Li3AgZn2Ge2O8 in P-4 / HSE06 / calculated band gap in the presence of spin-orbit coupling: 2.86 eV